Simulation summary

FeCo₂Ni (Cmme)
functional: DFT (r2SCAN)
magnetisation: 1.91 T
spin polarisation at Fermi level: -52 %

HfFe₄Al (F-43m)
functional: DFT (r2SCAN)
magnetisation: 1.08 T
spin polarisation at Fermi level: -16 %

MgCrTiS4 (Imma)
functional: DFT (r2SCAN)
magnetisation: 0.34 T
spin polarisation at Fermi level: 100 %

AmB4O8 (C2/c)
functional: DFT (r2SCAN)
magnetisation: 0.52 T

Y₅Ir₂In (I4/mcm)
functional: DFT (r2SCAN)
magnetisation: 0.027 T
spin polarisation at Fermi level: 11 %

TlPbUCl₆ (P-31c)
functional: r2SCAN+U
magnetisation: 0.11 T

Mn₂RhPt₅ (Pbam)
functional: DFT (r2SCAN)
magnetisation: 0.86 T
spin polarisation at Fermi level: 19 %

Mn₂Fe₂₁B₆ (Fm-3m)
functional: DFT (r2SCAN)
magnetisation: 1.61 T
spin polarisation at Fermi level: -29 %

Co₃Ni (Pmm2)
functional: DFT (r2SCAN)
magnetisation: 1.66 T
spin polarisation at Fermi level: -68 %

Ni₆Cu₂Ga (P4₂/mnm)
functional: DFT (r2SCAN)
magnetisation: 0.26 T
spin polarisation at Fermi level: -53 %

NaV2Br8 (C2/m)
functional: r2SCAN+U+rVV10
magnetisation: 0.097 T
spin polarisation at Fermi level: 100 %

Ti₃AuN (Pm-3m)
functional: DFT (r2SCAN)
magnetisation: 0.20 T
spin polarisation at Fermi level: 64 %

Mn₂Fe (Cmcm)
functional: DFT (r2SCAN)
magnetisation: 0.70 T
spin polarisation at Fermi level: -25 %

Rb3TlCe3Se8 (R-3m)
functional: r2SCAN+rVV10
magnetisation: 0.040 T
spin polarisation at Fermi level: 95 %

Hf₃Au₅ (P4/mmm)
functional: DFT (r2SCAN)
magnetisation: 0.025 T
spin polarisation at Fermi level: -10 %

CdFe₂PaO₆ (P1)
functional: r2SCAN+U
magnetisation: 0.094 T

Ba3Cu3Sc3InO12 (I222)
functional: r2SCAN+U
magnetisation: 0.12 T

SrCo2AsP (I4mm)
functional: DFT (r2SCAN)
magnetisation: 0.16 T
spin polarisation at Fermi level: 27 %

La9MgIn2 (P4/mmm)
functional: DFT (r2SCAN)
magnetisation: 0.020 T
spin polarisation at Fermi level: 11 %

V₂Rh₃Si (Cmmm)
functional: DFT (r2SCAN)
magnetisation: 0.084 T
spin polarisation at Fermi level: 36 %

Np₂Ir₃Zn (R-3m)
functional: DFT (r2SCAN)
magnetisation: 0.79 T
spin polarisation at Fermi level: 44 %

ZnCr5Se8 (F-43m)
functional: DFT (r2SCAN)
magnetisation: 0.63 T
spin polarisation at Fermi level: 100 %

Ti₆VSn (Amm2)
functional: DFT (r2SCAN)
magnetisation: 0.098 T
spin polarisation at Fermi level: 34 %

TiNi₄Pt₃ (I4/mmm)
functional: DFT (r2SCAN)
magnetisation: 0.088 T
spin polarisation at Fermi level: -37 %

Ba₂PdO₂F₂ (I4/mmm)
functional: DFT (r2SCAN)
magnetisation: 0.015 T
spin polarisation at Fermi level: -43 %